Cd5Mn2Fe8Ga6S28 in I-42m | r2SCAN | conventional cell volume (98 atoms) 2156 Å³ | volume per atom 22.00 Å³
Hf3Ru2Fe in P4/mmm | PBEsol | conventional cell volume (Z = 1) 96.03 Å³
cubic Fe-Pd-Pt compound FePdPt6 in Fm-3m | r2SCAN | conventional cell volume 478.1 Å³ | number of atoms in the cell 32
cubic copper iron oxide (Cu5FeO8) in F-43m | HSEsol | conventional cell volume (56 atoms) 544.9 Å³ | volume per atom 9.730 Å³
orthorhombic cesium iodate in Pmn2_1 | MACE-MPA-0 (machine-learned potential) | conventional cell volume (Z = 2) 221.2 Å³ | volume per atom 22.12 Å³
monoclinic Sn3GeS6SeTe in Cm | r2SCAN | conventional cell volume (24 atoms) 585.0 Å³
Cu2O in Fm-3m | LDA | conventional cell volume (12 atoms) 126.9 Å³
rhombohedral magnesium zinc oxide (MgZnO2) in R3m | PBEsol | conventional cell volume (hexagonal axes) 284.3 Å³ | number of formula units Z 6
CdAs2 in I4122 | PBEsol+D3(BJ) | conventional cell volume (Z = 4) 282.2 Å³
Zr4Nb2C3S3 in C2/c | r2SCAN | conventional cell volume 714.7 Å³ | number of atoms in the cell 48 | volume per atom 14.89 Å³
rhombohedral gallium aluminum indium antimonide (Ga4AlIn3Sb8) in R3m | PBE | conventional cell volume (hexagonal axes) 1552 Å³ | number of atoms in the cell 48 | volume per atom 32.32 Å³
Ta3Sb in Pm-3n | MACE-MPA-0 (machine-learned potential) | conventional cell volume (8 atoms) 148.1 Å³
cubic U-Co-Ga compound UCo4Ga in F-43m | r2SCAN | conventional cell volume (24 atoms) 306.9 Å³
AlTaN2O in C2/m | PBEsol | conventional cell volume 235.3 Å³ | number of formula units Z 4 | volume per atom 11.77 Å³
rhombohedral Nb-Os-Sn compound Nb2Os3Sn2 in R3m | BEEF-vdW | conventional cell volume (hexagonal axes) 382.2 Å³ | number of formula units Z 3
Li6Nd(BO3)3 in P21/c | r2SCAN | conventional cell volume 782.0 Å³ | number of formula units Z 4
trigonal Mg2Pb2Se3Te in P3m1 | r2SCAN | conventional cell volume 273.2 Å³ | number of atoms in the cell 8
orthorhombic indium gallium nitride (InGa2N3) in Imm2 | PBE | conventional cell volume 156.9 Å³ | number of atoms in the cell 12
monoclinic Y2TaNbN4O2 in Pm | HSE12+SOC | conventional cell volume 128.7 Å³ | number of formula units Z 1
tetragonal Cs2Mg2PBi in P4mm | PBEsol | conventional cell volume 194.9 Å³ | number of atoms in the cell 6
GaSbTe3 in Immm | SevenNet-l3i5 (machine-learned potential) | conventional cell volume 606.2 Å³ | number of atoms in the cell 20
TiW2 in I4/mmm | r2SCAN | conventional cell volume (6 atoms) 95.58 Å³ | volume per atom 15.93 Å³
trigonal VTiS3Se in P3m1 | r²SCAN+D3(BJ) | conventional cell volume (Z = 1) 113.7 Å³ | volume per atom 18.94 Å³
rhombohedral magnesium lanthanum hafnium oxide (MgLa2HfO6) in R-3 | r2SCAN | conventional cell volume (hexagonal axes) 389.4 Å³ | number of atoms in the cell 30 | volume per atom 12.98 Å³
cubic Au-Be compound AuBe in Pm-3m | PBE | conventional cell volume (Z = 1) 25.98 Å³ | volume per atom 12.99 Å³
rhombohedral molybdenum oxide (Mo17O24) in R-3 | r²SCAN+U | conventional cell volume (hexagonal axes) 1467 Å³ | number of atoms in the cell 123
Ge2SiSe6 in I-42d | r²SCAN+rVV10 | conventional cell volume (36 atoms) 954.7 Å³
orthorhombic tin germanide (SnGe) in Imm2 | vdW-DF-cx | conventional cell volume 350.8 Å³ | number of formula units Z 6 | volume per atom 29.23 Å³
AuInSn4 in I-4m2 | BEEF-vdW | conventional cell volume (Z = 2) 334.6 Å³
tetragonal In-Sn compound InSn in P4/mmm | r2SCAN | conventional cell volume 53.84 Å³ | number of atoms in the cell 2
cubic tin tetrabromide in P-43m | r²SCAN+D3(BJ) | conventional cell volume (Z = 1) 182.3 Å³
tetragonal lanthanum silicide (La3Si2) in P4/mbm | SCAN | conventional cell volume (10 atoms) 279.9 Å³